DFT results

Q: What does MACE-MPA-0 (machine-learned potential) give for monoclinic In3AlNP3 (Cm) (+1.8% [001]/[010] shear strain)?
A: The E_strained − E_unstrained is 0.626 meV/atom and the shear stress τ is 0.530 GPa.

Q: What does hybrid DFT (HSE06) give for Cd 3d5/2 in chalcopyrite CdSiP2?
A: The VBM-referenced binding energy (BE) is 401.81 eV.

Q: What does DFT (r2SCAN) give for trigonal InGa4AlSb6 (P3m1)?
A: The lowest Γ-point phonon frequency excluding acoustic modes (imaginary reported as negative) is 28.51 cm⁻¹.

Task: estimate the r²SCAN+D3(BJ) result for monoclinic SrTa2S4O2 (C2) (remark: doubtful).
Answer: electron band mass 1.40 m₀